{"compound": "Fe2MnO6", "space_group": "No. 149", "method": "r²SCAN", "total moment μ_tot [μB per formula unit]": 1.00}
{"compound": "Br5Ge3TeTl", "space_group": "No. 156", "method": "optB86b-vdW", "total spin moment [μB/formula unit]": 0.00}
{"compound": "Sb7P", "space_group": "R3m", "method": "r2SCAN+D4", "magnetic moment per formula unit [μB]": 0.00}
{"compound": "FeAlGe", "space_group": "P4/nmm", "method": "r²SCAN", "net magnetic moment [μB per formula unit]": 0.00}
{"compound": "InIr2U2", "space_group": "No. 127", "method": "GGA-PBEsol", "remark": "other calculations of this phase find no net moment", "total magnetic moment [μB per formula unit]": 0.91}
{"compound": "MnSe", "space_group": "P6422", "method": "r²SCAN", "total magnetic moment [μB/formula unit]": 0.00}
{"compound": "BiIn2Ni8", "space_group": "No. 123", "method": "r²SCAN", "total magnetic moment per formula unit [μB]": 0.00}
{"compound": "kesterite-type Cu2GeS4Zn", "method": "HSE06+D3", "net moment [μB/formula unit]": 0.00}
{"compound": "S4Se3Ta17", "space_group": "No. 99", "method": "r2SCAN+rVV10", "total magnetic moment per formula unit [μB]": 0.00}
{"compound": "As2PdU", "space_group": "No. 129", "method": "PBEsol+SOC", "total magnetic moment per formula unit [μB]": 0.00}
{"compound": "CoNi2", "space_group": "No. 63", "method": "LDA (VWN)", "net moment per formula unit [μB]": 2.90}
{"compound": "PVZr", "space_group": "No. 62", "method": "r²SCAN", "magnetic moment [μB/formula unit]": 0.00}
{"compound": "FeNiPt3Y", "space_group": "No. 187", "method": "r²SCAN", "total magnetic moment [μB per formula unit]": 3.79}
{"compound": "Ga3InN4", "space_group": "No. 31", "method": "r²SCAN", "magnetic moment [μB per formula unit]": 0.00}
{"compound": "KNO3", "space_group": "No. 15", "method": "r²SCAN", "magnetic moment [μB/formula unit]": 0.00}
{"compound": "K2S6TiU2", "space_group": "No. 12", "method": "r2SCAN+rVV10", "magnetic moment [μB/formula unit]": 6.00}
{"compound": "CdCsP", "space_group": "No. 129", "method": "HSE", "total spin moment [μB per formula unit]": 0.00}
{"compound": "Cu3AsS4", "space_group": "P-43m", "method": "HSE06+D3", "total moment μ_tot [μB per formula unit]": 0.00}
{"compound": "HgF2", "space_group": "P-6m2", "method": "r²SCAN", "magnetic moment [μB/formula unit]": 0.00}
{"compound": "cubic Laves phase NdPt2", "method": "GGA-PBEsol", "remark": "other calculations of this phase find no net moment", "total moment μ_tot [μB per formula unit]": 3.29}
{"compound": "Ca6YMn(BO3)6", "space_group": "P-1", "method": "r2SCAN+U", "remark": "the magnetic order is undecided", "total spin moment per formula unit [μB]": 4.00}
{"compound": "AuCuGeMnSe4", "space_group": "No. 82", "method": "SCAN", "remark": "another spin order may be lower", "net moment per formula unit [μB]": 4.99}
{"compound": "As2Se2S", "space_group": "P21/m", "method": "r2SCAN+rVV10", "net magnetic moment [μB/formula unit]": 0.00}
{"compound": "Co3Ni", "space_group": "No. 59", "method": "HSE", "remark": "doubtful: the cells may be in different spin or electronic states, so their differences needn't come from the stated change", "total magnetic moment [μB/formula unit]": 6.23}